First-principles data

Compound	Space group	System	Theory	Result
Sr3Tl5 (1 1 0)	Cmcm	top layer half a layer of Tl, then Tl	DFT (r2SCAN)	outer atoms move out from slab middle (Tl) 0.00 Å
LaScC (0 1 2)	Pmmn	top layer LaSc, then C	r2SCAN+rVV10	outer atoms move out from slab middle (La) -0.35 Å; outer atoms move out from slab middle (Sc) -0.15 Å